Simulation summary

r2SCAN meta-GGA gives Sr2PdGe2 (C2/m, no. 12) an average QTAIM charge of Sr of 1.36 e, an average QTAIM charge of Pd of -0.92 e and an average QTAIM charge of Ge of -0.91 e.

r²SCAN+rVV10 predicts that skutterudite EuOs4Sb12 has an average QTAIM charge of Eu of 1.41 e, an average QTAIM charge of Os of -0.71 e and an average QTAIM charge of Sb of 0.12 e.

r²SCAN+rVV10 predicts that Tl3Sr2CeSe6 (C2/m, no. 12) has an average QTAIM charge of Tl of 0.58 e, an average QTAIM charge of Sr of 1.49 e, an average QTAIM charge of Ce of 1.82 e and an average QTAIM charge of Se of -1.09 e.

r²SCAN+U gives MgV5O12 (P1, no. 1) an average QTAIM charge of Mg of 1.76 e, an average QTAIM charge of V of 2.25 e and an average QTAIM charge of O of -1.09 e.

r²SCAN+U+rVV10 predicts that TlFe2Cl6 (C2) has an average QTAIM charge of Tl of 0.80 e, an average QTAIM charge of Fe of 1.46 e and an average QTAIM charge of Cl of -0.62 e.

r2SCAN meta-GGA predicts that Sr3Au9Ga2 (Immm) has an average QTAIM charge of Sr of 1.47 e, an average QTAIM charge of Au of -0.59 e and an average QTAIM charge of Ga of 0.47 e.

r²SCAN+U gives Ba2ScUO6 (Fm-3m, no. 225) an average QTAIM charge of Ba of 1.59 e, an average QTAIM charge of Sc of 2.10 e, an average QTAIM charge of U of 2.75 e and an average QTAIM charge of O of -1.34 e.

r2SCAN meta-GGA predicts that Fe2CoPdPt4 (P4mm, no. 99) has an average QTAIM charge of Fe of 0.80 e, an average QTAIM charge of Co of 0.61 e, an average QTAIM charge of Pd of 0.07 e and an average QTAIM charge of Pt of -0.57 e.

r²SCAN+rVV10 predicts that C2H2O4Pb (P212121) has an average QTAIM charge of Pb of 1.54 e, an average QTAIM charge of H of 0.10 e, an average QTAIM charge of C of 1.68 e and an average QTAIM charge of O of -1.27 e.

r²SCAN+rVV10 predicts that vanadocene (C10H10V) has an average QTAIM charge of V of 1.27 e, an average QTAIM charge of C of -0.20 e and an average QTAIM charge of H of 0.07 e.

r²SCAN+rVV10 gives C12H7Br2N (P21, no. 4) an average QTAIM charge of C of 0.05 e, an average QTAIM charge of H of 0.13 e, an average QTAIM charge of N of -1.34 e and an average QTAIM charge of Br of -0.11 e.

r2SCAN meta-GGA predicts that La2Co3 (Cmce) has an average QTAIM charge of La of 1.08 e and an average QTAIM charge of Co of -0.72 e.

r2SCAN meta-GGA predicts that La2PdAu (Amm2, no. 38) has an average QTAIM charge of La of 1.44 e, an average QTAIM charge of Pd of -1.37 e and an average QTAIM charge of Au of -1.51 e.

r2SCAN meta-GGA gives Hf3Ir3GaGe2 (P-62m) an average QTAIM charge of Hf of 1.71 e, an average QTAIM charge of Ir of -1.32 e, an average QTAIM charge of Ga of 0.30 e and an average QTAIM charge of Ge of -0.72 e.

r²SCAN+rVV10 predicts that C19H24Cl2N2O9 (P1) has an average QTAIM charge of C of 0.12 e, an average QTAIM charge of H of 0.13 e, an average QTAIM charge of O of -1.06 e, an average QTAIM charge of N of -1.21 e and an average QTAIM charge of Cl of 3.29 e.

r2SCAN meta-GGA gives Au5Zn (Cmmm) an average QTAIM charge of Au of -0.14 e and an average QTAIM charge of Zn of 0.72 e.